Calculations on NbAl8 (space group I4/mmm) with r2SCAN yield a unit cell volume (18 atoms) of 289.2 Å³. Calculations on Cr2ReO6 (space group P4_2/mnm) with r2SCAN+rVV10 yield a unit cell volume of 182.5 Å³, a number of atoms in the cell of 18 and a volume per atom of 10.14 Å³. Calculations on CsPd2Se3 (space group R-3m) with r2SCAN+rVV10 yield a unit cell volume (hexagonal axes) of 990.4 Å³, a number of atoms in the cell of 36 and a volume per atom of 27.51 Å³. With SevenNet-l3i5 (machine-learned potential), we obtain for NbMoN (space group P3m1) a unit cell volume (Z = 1) of 39.14 Å³ and a volume per atom of 13.05 Å³. With MACE-MPA-0 (machine-learned potential), we obtain for W3Cr5 (space group P4/mmm) a unit cell volume (8 atoms) of 107.9 Å³. Calculations on Ni7Zn3 (space group Cmmm) with r2SCAN yield a unit cell volume (Z = 2) of 222.4 Å³. Calculations on Nb2RuNi (space group P4/mmm) with HSE06 yield a unit cell volume of 58.80 Å³, a number of atoms in the cell of 4 and a volume per atom of 14.70 Å³. With PBEsol, we obtain for GaB2P3 (space group P3m1) a unit cell volume (Z = 1) of 84.82 Å³.